Cd4BeTe5 in Imm2, temperature: 300 / Boltzmann equation in r²SCAN+rVV10 / mean lattice thermal conductivity in r2SCAN with dispersion forces at 300 K 3.23 W/(m K) / lattice thermal conductivity in its worst direction at 300 K by the Boltzmann equation in r2SCAN 2.85 W/(m K) / ratio of the best direction's lattice thermal conductivity to the worst's at 300 K by the Boltzmann equation in r2SCAN 1.29 / mean width of the phonons, as a share of their frequency, at 300 K by the Boltzmann equation in r2SCAN 1.93 % / share of the lattice thermal conductivity that is tunnelling between modes at 300 K by the Boltzmann equation in r2SCAN 2.83 %
Si$_2$TeSe$_3$ in C2, temperature: 300 / Boltzmann equation in r²SCAN+rVV10 / mean lattice thermal conductivity in r2SCAN with dispersion forces at 300 K 5.2 W/(m K) / lattice thermal conductivity in its worst direction at 300 K by the Boltzmann equation in r2SCAN 4.50 W/(m K) / ratio of the best direction's lattice thermal conductivity to the worst's at 300 K by the Boltzmann equation in r2SCAN 1.40 / mean width of the phonons, as a share of their frequency, at 300 K by the Boltzmann equation in r2SCAN 0.71 % / share of the lattice thermal conductivity that is tunnelling between modes at 300 K by the Boltzmann equation in r2SCAN 0.96 %